Calculated properties

Formula & Symmetry & Functional & Result \\
\hline
Zr3Ti3NiAs2 & P-62m, hexagonal & DFT (r2SCAN) & volume of the conventional unit cell 157.3 Å³; number of atoms in the cell 9 \\
Cd5S4Se & R3m, rhombohedral & Stillinger-Weber (force field) & unit cell volume (hexagonal axes) 761.6 Å³; number of formula units Z 3 \\
C13H10N4 & Cc & r2SCAN+rVV10 & cell volume V (Z = 4) 1071 Å³ \\
YNiC2 & Amm2, orthorhombic & vdW-DF-cx & cell volume V 95.28 Å³; number of formula units Z 2 \\
BaSrTi2O6 & P4mm, tetragonal & DFT (PBE) & cell volume 128.6 Å³; number of atoms in the cell 10 \\
Ti2NbMn2 & Cmcm, orthorhombic & DFT (r2SCAN) & conventional cell volume 285.2 Å³; number of atoms in the cell 20 \\
Ga2NP & P3m1 & MACE-MPA-0 (machine-learned potential) & unit cell volume 64.39 Å³; number of atoms in the cell 4 \\
Mn4Nb2O9 & P-3c1 & HSEsol & volume of the unit cell 339.9 Å³; number of formula units Z 2 \\
YMg2Ga & Cmcm, orthorhombic & DFT (r2SCAN) & unit-cell volume (Z = 4) 388.3 Å³ \\
NaCd2GaO4 & I-42m & optB88-vdW & conventional cell volume 240.4 Å³; number of formula units Z 2 \\
CaZn2O3 & Immm & DFT (r2SCAN) & unit cell volume 138.0 Å³; number of formula units Z 2 \\
CdIn3AsSe4 & R3m, rhombohedral & r2SCAN+rVV10 & volume of the conventional unit cell (hexagonal axes, 81 atoms) 2471 Å³; volume per atom 30.51 Å³ \\
MgPbO3 & R3c & MACE-MPA-0 (machine-learned potential) & cell volume V (hexagonal axes) 375.0 Å³; number of formula units Z 6 \\
Zr3CoGe2 & Pnma & DFT (r2SCAN) & volume of the conventional unit cell 440.6 Å³; number of atoms in the cell 24; volume per atom 18.36 Å³ \\
Cs2PdAuO4 & Amm2, orthorhombic & DFT (r2SCAN) & cell volume V (Z = 2) 390.6 Å³ \\
LiPt2Ag2 & P63/mmc, hexagonal & DFT (r2SCAN) & unit cell volume (10 atoms) 153.0 Å³ \\
Ba5PuN4H2 & Amm2, orthorhombic & DFT (r2SCAN) & cell volume V 561.8 Å³; number of atoms in the cell 24 \\
CGe2Si7 & R3m, rhombohedral & GFN1-xTB (tight binding) & unit-cell volume (hexagonal axes, Z = 3) 605.2 Å³ \\
In3GaN4 & Pm, monoclinic & GFN1-xTB (tight binding) & unit cell volume 128.9 Å³; number of formula units Z 1 \\
Sr2Cu2Ga3 & C2/m & DFT (r2SCAN) & unit cell volume (Z = 2) 325.5 Å³ \\
Ca4Pd2PtAg & R-3m, rhombohedral & DFT (r2SCAN) & unit cell volume (hexagonal axes, 24 atoms) 531.1 Å³ \\
ordered Sn0.5Ge0.5Se & P4/mmm, tetragonal & DFT (PBEsol) & unit-cell volume 95.73 Å³; number of atoms in the cell 4 \\
ZnSi2P2 & I41/amd, tetragonal & DFT (r2SCAN) & cell volume (20 atoms) 385.0 Å³; volume per atom 19.25 Å³ \\
ZnGeSi2N4 & I-4, tetragonal & DFT (PBE) & volume of the unit cell 184.4 Å³; number of atoms in the cell 16 \\
Ti2N2O & Cmc21 & DFT (LDA) & unit cell volume 318.9 Å³; number of atoms in the cell 20; volume per atom 15.95 Å³ \\
LaHf & Pm-3m, cubic & hybrid DFT (HSE06) & conventional cell volume 57.57 Å³; number of formula units Z 1; volume per atom 28.78 Å³ \\
BeP2O6 & I-42m & r2SCAN+rVV10 & cell volume V 542.5 Å³; number of atoms in the cell 36 \\
TaSb3O8F4 & Fmmm & DFT (PBEsol) & volume of the unit cell 947.5 Å³; number of formula units Z 4 \\
Cu4Al3 & Immm, orthorhombic & PET-OMat-S (machine-learned potential) & volume of the unit cell (14 atoms) 184.5 Å³; volume per atom 13.18 Å³ \\
Sc6CoO12 & R-3, rhombohedral & SevenNet-l3i5 (machine-learned potential) & unit cell volume (hexagonal axes, 57 atoms) 644.6 Å³; volume per atom 11.31 Å³ \\
RaLaAlO4 & P212121, orthorhombic & DFT (r2SCAN) & volume of the unit cell (Z = 4) 430.9 Å³ \\
LuScS2 & R-3m, rhombohedral & DFT (r2SCAN) & unit cell volume (hexagonal axes) 222.1 Å³; number of formula units Z 3 \\